First-principles data

Calculations on RbSnSb [R3m, No. 160] with r²SCAN+rVV10 yield a mean electron effective mass of 0.25 electron masses.
With r2SCAN meta-GGA, we obtain for Ag2CuTaS4 [Pmn2_1, No. 31] a mean electron effective mass of 1.20 electron masses.